crystal  space group  case  theory  net magnetization [μB/atom]
CrCoB  Pnma, orthorhombic  -  DFT-PBEsol  0.0
CuAsTeSe  P3m1, trigonal  -  r2SCAN+rVV10  0.0
PuZr2N4  Cmcm, orthorhombic  -  DFT-r2SCAN  0.0
FeCo2Sb  I4/mmm, tetragonal  -  DFT-PBEsol  1.1
AlAsO4  Cmmm, orthorhombic  -  HSEsol  0.0
BaSn2VF8  P-1, triclinic  -  r2SCAN+U  0.2
BaGa2Se4  P1  -  DFT-HSE06  0.0
Mn3Fe3PdNi  Cmcm, orthorhombic  at 4.5 GPa  DFT-PBEsol  2.0
Hg3PaSe2Br6  C2/m, monoclinic  -  r2SCAN+rVV10  0.0
MnFeCoPt  F-43m, cubic  -  DFT-r2SCAN  2.4
colquiriite-type LiCaGaF6  -  -  DFT-r2SCAN  0.0
La10In3Te3  P-62m  -  DFT-r2SCAN  0.1
La5W2O12  C2/m, monoclinic  -  r2SCAN+U  0.0
SrAlSiN3  P21, monoclinic  -  HSE06+D3  0.0
Fe3Ir13  Amm2  -  DFT-r2SCAN  0.0
W5Fe  P4/mmm  -  DFT-PBEsol  0.4